orthorhombic inverse perovskite Ca3GeO in Pnma, orthorhombic was studied in DFT (r2SCAN), where its unit cell volume (Z = 4) equals 417.4 Å³.

Within MS0, CrB in P6_3/mmc, hexagonal is found to have a unit cell volume (Z = 2) of 35.77 Å³.

Al2AsSb in P-4m2 was studied in DFT (PBEsol), where its volume of the conventional unit cell equals 103.7 Å³ and its number of formula units Z equals 1.

Within r²SCANh, Ni7O8 in Fm-3m, cubic is found to have a unit cell volume (Z = 4) of 562.8 Å³.

Within DFT (r2SCAN), Fr4HfTe4 in I-42m, tetragonal is found to have a cell volume of 970.5 Å³ and a number of formula units Z of 2.

CSi3 in Cm, monoclinic was studied in DFT (PBEsol), where its unit cell volume equals 229.0 Å³ and its number of formula units Z equals 4.

Within r²SCAN+rVV10, Rb2Nd2HfS6 in C2/m, monoclinic is found to have a unit cell volume (22 atoms) of 646.4 Å³.

Mn5SbO8 in R-3m, rhombohedral was studied in PBE+U, where its unit cell volume (hexagonal axes) equals 530.5 Å³ and its number of formula units Z equals 3.

Within DFT (r2SCAN), LaHf2Zn9 in R-3m, rhombohedral is found to have a cell volume (hexagonal axes) of 605.9 Å³ and a number of atoms in the cell of 36.

Cs2AgF4 in Cmce was studied in optB88-vdW, where its cell volume equals 592.2 Å³, its number of atoms in the cell equals 28 and its volume per atom equals 21.15 Å³.

HfTi2V6Mn3 in Immm was studied in PET-OMat-S (machine-learned potential), where its unit cell volume (24 atoms) equals 331.9 Å³ and its volume per atom equals 13.83 Å³.

ScRhGa4 in Cmcm, orthorhombic was studied in DFT (r2SCAN), where its volume of the unit cell equals 401.8 Å³ and its number of atoms in the cell equals 24.

Within DFT (PBEsol), HfMo3N4 in Pm-3m, cubic is found to have a unit cell volume (8 atoms) of 82.13 Å³ and a volume per atom of 10.27 Å³.

AuAg2In3 in Amm2, orthorhombic was studied in SevenNet-0 (machine-learned potential), where its volume of the conventional unit cell (12 atoms) equals 258.0 Å³ and its volume per atom equals 21.50 Å³.

baddeleyite-type TaNO was studied in DFT (PBEsol), where its volume of the unit cell (Z = 4) equals 126.2 Å³.

Al4P3Sb in R3m was studied in DFT (r2SCAN), where its conventional cell volume (hexagonal axes) equals 540.6 Å³ and its number of atoms in the cell equals 24.

Within DFT (r2SCAN), CrGeAl2 in I4/mmm, tetragonal is found to have a cell volume V of 120.3 Å³, a number of atoms in the cell of 8 and a volume per atom of 15.03 Å³.

BaAlIO6 in P312, trigonal was studied in DFT (r2SCAN), where its cell volume V (9 atoms) equals 129.6 Å³.

Within DFT (r2SCAN), Zn24Ga23AsO24N24 in Cm, monoclinic is found to have a unit-cell volume (Z = 2) of 2252 Å³.

Within DFT (r2SCAN), CuIr5S8 in F-43m, cubic is found to have a unit cell volume of 958.7 Å³, a number of atoms in the cell of 56 and a volume per atom of 17.12 Å³.

Sn2AsPCl2 in Pm, monoclinic was studied in rVV10, where its volume of the unit cell (6 atoms) equals 180.7 Å³.

Within CHGNet 0.3.0 (machine-learned potential), RePt2 in Cmcm, orthorhombic (remark: doubtful: it relaxed to a cell whose proportions differ from the given one's by over 8%) is found to have a unit cell volume (12 atoms) of 186.3 Å³.

Y4Cu3Ag in Pmmm, orthorhombic was studied in DFT (r2SCAN), where its cell volume V (8 atoms) equals 172.6 Å³.

Within PET-OMat-S (machine-learned potential), La3RhS2 in I4/mmm is found to have a cell volume V of 310.9 Å³, a number of formula units Z of 2 and a volume per atom of 25.90 Å³.